Calculated properties

HSEsol predicts that pyrite-type NiS2 has a computed least direct gap of 2.27 eV. r2SCAN meta-GGA gives hexagonal AlZrHf2 (space group P63/mmc, no. 194) a computed band gap of 0.00 eV. r2SCAN meta-GGA gives monoclinic Sn2AuCuSc2 (space group Pm, no. 6) a volume of 21.2 Å³ per atom. HSE06 with spin–orbit coupling predicts that monoclinic AuBaSe3 (space group P21/m, no. 11) has a undoped Seebeck coefficient with scattering by density of states (300 K) of -1 μV/K, a undoped Seebeck coefficient with scattering by density of states (600 K) of -2 μV/K and a undoped Seebeck coefficient with scattering by density of states (900 K) of -2 μV/K.